Calculated properties

- a-SiO2/mostly crystalline HfO2 interface with a 75/25 Ge/Sc mixed-oxide layer: r2SCAN meta-GGA (remark: a learned potential made the glass) threshold shift -0.176 V, added thickness 2.555 Å, energy per cation from its crystalline oxide 0.319 eV
- a-SiO2/mostly crystalline HfO2 interface with a 75/25 Dy/Ba mixed-oxide layer: r2SCAN meta-GGA (remark: a learned potential made the glass) threshold shift -0.667 V, added thickness 2.691 Å, energy per cation from its crystalline oxide -0.510 eV